Computed values

YAl₂N₃ [Cmc2₁], conduction electrons
functional: r2SCAN with spin–orbit coupling
highest power factor normalised by the relaxation time at 300 K: 3.8 ×10¹⁰ W/(m K² s)
highest power factor normalised by the relaxation time at 600 K: 11 ×10¹⁰ W/(m K² s)
highest power factor normalised by the relaxation time at 900 K: 20 ×10¹⁰ W/(m K² s)

NaBaP3O9 [P212121], interstitial Ba, in the growth that favours it most
functional: r2SCAN with HSE06 band edges
remark: further charges may be stable
formation energy (charge +2, Fermi level at VBM): -5.24 eV

magnesium telluride [F4̄3m]
functional: DFT (PBEsol)
lattice parameter along the a axis: 6.440 Å
ρ: 3.777 g/cc
average nearest-neighbor distance: 2.789 Å
minimum first-shell coordination distance d_min of Te: 2.789 Å
longest center-to-vertex distance in the Te coordination polyhedron: 2.789 Å
lab value: a = 6.42 Å (zincblende); MgTe (wurtzite, P63mc): density = 3.86 g/cm³ (calculated (X-ray) density)

infinite-layer CaCuO₂
functional: DFT (PBEsol)
lowest ω_opt(Γ) (< 0 if imaginary): 121.5 cm^-1

CsLaO2 [P63/mmc]
functional: r2SCAN meta-GGA
lowest ω_opt(Γ) (< 0 if imaginary): 33.46 cm^-1
orientationally averaged electronic relative permittivity εr,∞: 3.846
mean long-wavelength refractive index: 1.961
birefringence Δn (ne − no): -0.079

SrPdAuIn₂ [P4/nmm]
functional: r2SCAN meta-GGA
computed band gap Eg: 0.00 eV

HfH₂Te [R3m], gap: HSE06, wavelength: 1550, thickness: 500
functional: r2SCAN+rVV10 with independent particles and HSE06's gap, at long wavelengths
long-wavelength refractive index (IPA): 3.995
static birefringence Δn (IPA): 0.582

Te-S-Ge glass (43 at.% S and 5 at.% Ge, balance Te)
functional: r2SCAN+rVV10
remark: a learned potential made the glass; this method failed its lab check; its conductivities tend to be low
AF thermal conductivity at 600 K: 0.137 W/mK

Fr3(HSeO4)(SeO4) [Cm]
functional: r2SCAN meta-GGA
me* (DOS): 0.48 m_e
CB effective density of states at 300 K: 8.4e+18 cm⁻³
gap to the next-higher conduction band: 1.22 eV
hole effective mass: 47 m_e
hole DOS effective mass: 23 m_e
NV (300 K): 2.7e+21 cm⁻³

cubic BaSnO3 [Pm-3m], electrons
functional: r2SCAN with spin–orbit coupling
thermoelectric power at 900 K and a carrier density of 1e+18 cm⁻³: -430 uV/K
thermoelectric power at 900 K and a carrier density of 1e+19 cm⁻³: -238 uV/K
thermoelectric power at 900 K and a carrier density of 1e+20 cm⁻³: -86 uV/K

alpha-quartz silica, fluorine-on-oxygen substitution adjacent to a magnesium-on-silicon substitution
functional: r2SCAN meta-GGA
remark: the host may rearrange around F_O–Mg_Si(+2); the host may rearrange around F_O–Mg_Si(+1)
(+2/+1) defect level above the top of the valence band: -0.50 eV

barium manganese tantalate [P3̄m1], calculated at 600 K
functional: r2SCAN+U
median mean free path of heat carriers: 7.1 nm
median group velocity of heat-carrying phonons: 2.6 km s⁻¹
median relaxation time of heat-carrying phonons: 3.0 ps

Cd₃O₂S [Cc], conduction electrons
functional: r2SCAN with spin–orbit coupling
remark: The undoped crystal's own electrons and holes change the coefficient by 10 μV/K or more up to 10¹⁸ per cm³ at 600 K and up to 10¹⁸ at 900 K, and the second set's often at heavier doping and lower temperature too. Those values hang on the gap, and on giving electrons and holes the same relaxation time. r2SCAN usually makes a gap too narrow. HSE06 gives these bands a gap of 1.14 eV
thermoelectric power at 900 K and a carrier density of 1e+18 cm⁻³: -204 uV/K
thermoelectric power at 900 K and a carrier density of 1e+19 cm⁻³: -171 uV/K
thermoelectric power at 900 K and a carrier density of 1e+20 cm⁻³: -70 uV/K

CaAc2B10O19 [C2]
functional: r2SCAN meta-GGA
atomic volume: 10.7 Å3/atom

Li₂Cu₂PuS₄ [C2/m]
functional: r2SCAN shifted to the HSE06 gap
computed blueshift of the absorption onset from the bandgap: 0.28 eV
energy at which direct absorption first reaches 10 per micrometre: 1.40 eV
direct absorption coefficient at 589 nm: 20 per μm
ideal solar cell efficiency for a 0.5 μm thick absorber with direct absorption only: 22.9 %

La3WO6(BO3) [P63]
functional: GW (G0W0 from r2SCAN)
computed band gap Eg: 5.27 eV

Ti₈Cu₃Zn [P4/mmm]
functional: r2SCAN meta-GGA
interband contribution to ε2 at 0.5 eV: 60
interband contribution to ε2 at 0.75 eV: 39
interband contribution to ε2 at 1 eV: 36
interband contribution to ε2 at 1.25 eV: 37
interband contribution to ε2 at 1.5 eV: 30
interband contribution to ε2 at 2 eV: 27

hafnium scandium oxide glass (Hf₀.₆₄Sc₀.₃₆O₁.₈₂)
functional: r2SCAN+rVV10
remark: a learned potential made the glass
average Z*(Hf): 4.97 e
average Z*(O): -2.49 e
average Z*(Sc): 3.81 e

6H-perovskite Ba₃TmRu₂O₉
functional: HSE06 hybrid DFT
remark: 4f levels left out
computed band gap Eg: 1.57 eV

BaGeTeO₆ [P6̄c2], missing barium atom
functional: r2SCAN with HSE06 band edges
(−1/−2) defect level above the top of the valence band: 1.87 eV
(−1/−2) defect level below the bottom of the conduction band: 3.08 eV

YGaH6 [R-3m], -1% biaxial strain in the (0001) plane
functional: HSE06 hybrid DFT
computed band gap Eg: 0.00 eV

Rh4Ir5 [I4/mmm]
functional: r2SCAN meta-GGA
electronic DOS at the Fermi energy: 0.94 per eV per atom

Pb₄Hf₃TeO₁₃ [R3m]
functional: at 1064 nm, r2SCAN carried to HSE06's gap by Miller's rule
maximum second-order NLO coefficient d with the second harmonic co-polarized with the 1064 nm pump: 5.43 pm/V
Kurtz–Perry effective NLO coefficient dKP at a fundamental wavelength of 1064 nm: 3.36 pm/V
phase-matched figure of merit d_eff²/n³ at 1064 nm: 0.00 pm²/V²

KPbF₃ [P2₁3]
functional: r2SCAN meta-GGA
Pb–F nearest-neighbor distance: 2.37 Å
K–F nearest-neighbor distance: 2.62 Å